Computed values

Calculations on holes in K2AgSb [Cmcm] with HSE06 with spin–orbit coupling yield a thermoelectric power (TEP) at 300 K with doping of 1e+18 per cubic centimetre of 604 μV/K, a thermoelectric power (TEP) at 300 K with doping of 1e+19 per cubic centimetre of 409 μV/K, a thermoelectric power (TEP) at 300 K with doping of 1e+20 per cubic centimetre of 238 μV/K and a thermoelectric power (TEP) at 300 K with doping of 1e+21 per cubic centimetre of 134 μV/K. With r²SCAN with spin–orbit coupling, we obtain for holes in hexagonal yttrium niobium sulfide (YNb3S6) [P63/mcm] (remark: The undoped crystal's own electrons and holes change the coefficient by 10 μV/K or more up to 10¹⁸ per cm³ at 600 K and up to 10¹⁹ at 900 K, and the second set's often at heavier doping and lower temperature too. Those values hang on the gap, and on giving electrons and holes the same relaxation time. r2SCAN usually makes a gap too narrow. HSE06 gives these bands a gap of 0.85 eV) a thermoelectric power (TEP) at 300 K with doping of 1e+18 per cubic centimetre of 406 μV/K, a thermoelectric power (TEP) at 300 K with doping of 1e+19 per cubic centimetre of 215 μV/K, a thermoelectric power (TEP) at 300 K with doping of 1e+20 per cubic centimetre of 75 μV/K and a thermoelectric power (TEP) at 300 K with doping of 1e+21 per cubic centimetre of 39 μV/K. With HSE06 with spin–orbit coupling, we obtain for holes in Cd2Sn2Sb3P [C2] a thermoelectric power (TEP) at 300 K with doping of 1e+18 per cubic centimetre of 359 μV/K, a thermoelectric power (TEP) at 300 K with doping of 1e+19 per cubic centimetre of 190 μV/K, a thermoelectric power (TEP) at 300 K with doping of 1e+20 per cubic centimetre of 80 μV/K and a thermoelectric power (TEP) at 300 K with doping of 1e+21 per cubic centimetre of 28 μV/K. With r²SCAN with spin–orbit coupling, we obtain for conduction electrons in orthorhombic Cu3AsSe2S2 [Fmm2] (remark: The undoped crystal's own electrons and holes change the coefficient by 10 μV/K or more up to 10²⁰ per cm³ at 300 K, up to 10²¹ at 600 K and up to 10²¹ at 900 K, and the second set's often at heavier doping and lower temperature too. Those values, of which some even have their sign reversed, hang on the overlap, and on giving electrons and holes the same relaxation time. r2SCAN can close a real gap) a thermoelectric power (TEP) at 300 K with doping of 1e+18 per cubic centimetre of 29 μV/K, a thermoelectric power (TEP) at 300 K with doping of 1e+19 per cubic centimetre of 29 μV/K, a thermoelectric power (TEP) at 300 K with doping of 1e+20 per cubic centimetre of 25 μV/K and a thermoelectric power (TEP) at 300 K with doping of 1e+21 per cubic centimetre of -22 μV/K. Calculations on conduction electrons in tetragonal Ti2La2O5S2 [I4/mmm] with HSE06 with spin–orbit coupling yield a thermoelectric power (TEP) at 300 K with doping of 1e+18 per cubic centimetre of -560 μV/K, a thermoelectric power (TEP) at 300 K with doping of 1e+19 per cubic centimetre of -362 μV/K, a thermoelectric power (TEP) at 300 K with doping of 1e+20 per cubic centimetre of -171 μV/K and a thermoelectric power (TEP) at 300 K with doping of 1e+21 per cubic centimetre of -29 μV/K. Calculations on conduction electrons in tetragonal silver indium aluminum telluride (Ag2InAlTe4) [I-4] with HSE06 with spin–orbit coupling yield a thermoelectric power (TEP) at 300 K with doping of 1e+18 per cubic centimetre of -228 μV/K, a thermoelectric power (TEP) at 300 K with doping of 1e+19 per cubic centimetre of -80 μV/K and a thermoelectric power (TEP) at 300 K with doping of 1e+20 per cubic centimetre of -47 μV/K. Calculations on conduction electrons in hexagonal aluminum vanadium oxide (AlVO4) [P63mc] with HSE06 with spin–orbit coupling yield a thermoelectric power (TEP) at 300 K with doping of 1e+18 per cubic centimetre of -717 μV/K, a thermoelectric power (TEP) at 300 K with doping of 1e+19 per cubic centimetre of -519 μV/K, a thermoelectric power (TEP) at 300 K with doping of 1e+20 per cubic centimetre of -322 μV/K and a thermoelectric power (TEP) at 300 K with doping of 1e+21 per cubic centimetre of -137 μV/K. Calculations on holes in cubic BaGe2S5 [Fd-3m] with HSE06 with spin–orbit coupling yield a thermoelectric power (TEP) at 300 K with doping of 1e+18 per cubic centimetre of 618 μV/K, a thermoelectric power (TEP) at 300 K with doping of 1e+19 per cubic centimetre of 420 μV/K, a thermoelectric power (TEP) at 300 K with doping of 1e+20 per cubic centimetre of 225 μV/K and a thermoelectric power (TEP) at 300 K with doping of 1e+21 per cubic centimetre of 56 μV/K. With HSE06 with spin–orbit coupling, we obtain for holes in orthorhombic tungsten germanide (WGe2) [Pnma] a thermoelectric power (TEP) at 300 K with doping of 1e+18 per cubic centimetre of 4 μV/K, a thermoelectric power (TEP) at 300 K with doping of 1e+19 per cubic centimetre of 5 μV/K and a thermoelectric power (TEP) at 300 K with doping of 1e+21 per cubic centimetre of 20 μV/K. Calculations on conduction electrons in monoclinic zinc beryllium selenide (ZnBeSe2) [Cm] with HSE06 with spin–orbit coupling yield a thermoelectric power (TEP) at 300 K with doping of 1e+18 per cubic centimetre of -440 μV/K, a thermoelectric power (TEP) at 300 K with doping of 1e+19 per cubic centimetre of -263 μV/K, a thermoelectric power (TEP) at 300 K with doping of 1e+20 per cubic centimetre of -117 μV/K and a thermoelectric power (TEP) at 300 K with doping of 1e+21 per cubic centimetre of -30 μV/K. Calculations on conduction electrons in rhombohedral magnesium vanadium oxide (Mg3V2O8) [R-3m] with r²SCAN with spin–orbit coupling (remark: The electrons are so heavy that they may hop rather than move in bands, which the calculation assumes) yield a thermoelectric power (TEP) at 300 K with doping of 1e+18 per cubic centimetre of -828 μV/K, a thermoelectric power (TEP) at 300 K with doping of 1e+19 per cubic centimetre of -630 μV/K, a thermoelectric power (TEP) at 300 K with doping of 1e+20 per cubic centimetre of -431 μV/K and a thermoelectric power (TEP) at 300 K with doping of 1e+21 per cubic centimetre of -234 μV/K. With HSE06 with spin–orbit coupling, we obtain for holes in tetragonal HgAg2I4 a thermoelectric power (TEP) at 300 K with doping of 1e+18 per cubic centimetre of 500 μV/K, a thermoelectric power (TEP) at 300 K with doping of 1e+19 per cubic centimetre of 309 μV/K, a thermoelectric power (TEP) at 300 K with doping of 1e+20 per cubic centimetre of 146 μV/K and a thermoelectric power (TEP) at 300 K with doping of 1e+21 per cubic centimetre of 42 μV/K.